DFT results

Compound	Space group	System	Theory	Result	lab value
Br1 I2 Ti1	Ama2	uniaxial [010] strain of +1%	r²SCAN+D3(BJ)	unit-cell edge length a 6.503 angstrom; b-axis lattice constant 7.101 angstrom; length of lattice vector c 11.98 angstrom; ρ$_{calc}$ 4.580 g/cm^3; nearest-neighbor distance averaged over all atoms 2.688 angstrom; shortest I–neighbor distance in the first coordination shell 2.782 angstrom	-
tetracobalt nitride (Co$_{4}$N)	Pm$\bar{3}$m	P = 8 GPa	WC	net magnetization 1.2 μB per atom	-
Ge1 La3 Pt8	R3m	-	r2SCAN	lanthanum 5d occupation number per atom 2.1; mean energy of the filled lanthanum 5d states measured from the Fermi level -3.39 eV; lanthanum 4f occupation number per atom 0.2; mean energy of the filled lanthanum 4f states measured from the Fermi level -2.55 eV; platinum 5d occupation number per atom 8.9; mean energy of the filled platinum 5d states measured from the Fermi level -3.45 eV	-
C$_{8}$H$_{11}$Cl$_{3}$CuN$_{4}$O$_{3}$	P$\bar{1}$	-	r²SCAN+rVV10	depth of the other spin channel's band edge below the valence band maximum 0.19 eV; fully spin-polarised energy range at the bottom of the conduction band 0.84 eV	-
Ga3AlO6	R-3	-	r²SCAN shifted to the HSE06 gap	long-wavelength refractive index 1.86; optical dielectric constant 3.48; refractive index at 589 nm 1.89; static electronic birefringence 0.024; birefringence at a wavelength of 589 nm 0.024; V-number 57	-
niobium indium carbide MAX phase	-	-	r2SCAN	shortest Nb–C distance 2.19 angstrom; shortest Nb–In distance 3.04 angstrom	-
ε-indium monoselenide	-	[1$\bar{1}$00]–[0001] shear strain: +1.12%	r²SCAN+D3(BJ)	lowest Γ-point phonon frequency excluding acoustic modes (imaginary reported as negative) 17.34 1/cm	-
Co5 In1 La12	Immm	-	r2SCAN	indium 5s occupation number per atom 1.2; mean energy of the filled indium 5s states measured from the Fermi level -5.39 eV; indium 5p occupation number per atom 2.2; mean energy of the filled indium 5p states measured from the Fermi level -1.26 eV	-
hexagonal lanthanum(III) hydroxide	-	-	r2SCAN	energy above the hull (EAH) 0.0 meV per atom; energy of cohesion 4.87 eV atom⁻¹; ρ$_{calc}$ 4.42 g/cm^3	density 4.445 g/cm³ (hexagonal)
Ag2 In2 S5 Zn1	Cm	-	r2SCAN	maximum thickness-shear electromechanical coupling coefficient k² 4.0 %; maximum effective transverse piezoelectric coefficient e$_{31}$,f 0.36 C m⁻²; maximum energy harvesting figure of merit 1.5 GPa	-
C$_{14}$H$_{8}$ClCuN$_{4}$	P2/c	-	r²SCAN+rVV10	size of the Cl NMR quadrupolar coupling C$_{Q}$ 13.4 MHz; Cl NQR frequency ν$_{NQR}$ (highest line) 7.63 MHz	-
Al2 Co1 V1	P4/mmm	-	r2SCAN	B$_{0}$ 158 GPa	-